First-principles data

CHGNet 0.3.0 (machine-learned potential) predicts that HfZr3S8 (R-3m) has a unit cell volume (hexagonal axes) of 735.9 Å³ and a number of formula units Z of 3.
r2SCAN predicts that Na2WO4 (Fd-3m) has a unit cell volume (Z = 8) of 751.0 Å³.
r2SCAN gives Sr2HgSn (P4/mmm) a unit cell volume of 130.0 Å³ and a number of atoms in the cell of 4.
HSE06+D3 predicts that Bi3Sc3Mo2Se13 (P312) has a unit cell volume of 1000 Å³, a number of formula units Z of 2 and a volume per atom of 23.81 Å³.